Calculated properties

With HSE06 hybrid DFT, we obtain for Be3HgS4 (P-43m) a unit cell volume (8 atoms) of 135.2 Å³.
Calculations on Ca2SnTe3 (P-3m1) with MACE-MPA-0 (machine-learned potential) yield a cell volume of 198.8 Å³, a number of formula units Z of 1 and a volume per atom of 33.13 Å³.
With MACE-MPA-0 (machine-learned potential), we obtain for InN4Sc2Y (P4mm) a unit cell volume (8 atoms) of 102.6 Å³.
Calculations on AlGa2Ni2 (P-3m1) with PET-OMat-S (machine-learned potential) yield a unit-cell volume (5 atoms) of 69.65 Å³.
Calculations on Mo14NbTa (Cmmm) with r2SCAN meta-GGA yield a conventional cell volume of 508.5 Å³ and a number of formula units Z of 2.
Calculations on TaAs (tantalum arsenide) (I4_1md) with GGA-PBE yield a volume of the conventional unit cell (Z = 4) of 140.7 Å³ and a volume per atom of 17.59 Å³.
With r2SCAN meta-GGA, we obtain for YRu2Sb2 (I4/mmm) a volume of the conventional unit cell (Z = 2) of 209.7 Å³.
With r2SCAN meta-GGA, we obtain for Cd5Zn2S6Se (R3m) a cell volume V (hexagonal axes) of 1016 Å³ and a number of atoms in the cell of 42.